Simulation summary

Within r²SCAN+D3, CrB (Cmcm) is found to have a Cr spin moment of 0.53 Bohr magnetons.